DFT results

r²SCAN gives CoPd$_6$Au (space group P4/mmm, #123) a local magnetic moment on Co of 2.34 μ_B.
r²SCAN gives TaFe$_4$Ir (space group F$\bar{4}$3m, #216) a local magnetic moment on Ta of -0.51 μ_B, a local magnetic moment on Fe of 2.60 μ_B and a local magnetic moment on Ir of 0.61 μ_B.